Calculated properties

I<sub>3</sub>MgNa in R-3, No. 148 / r2SCAN, harmonic, at constant volume / constant-volume heat capacity at 298 K (r2SCAN, harmonic approximation): 121.5 J/(mol K)